DFT results

Ti$_{2}$V$_{11}$ (#166) by r2SCAN → net spin moment 0.11 μB per atom
LaCuTa$_{2}$O$_{7}$Br (#123) by r2SCAN shifted to the HSE06 gap → ordinary-ray index of refraction at a wavelength of 589 nm 2.60, refractive index along the c axis at 589 nm 2.20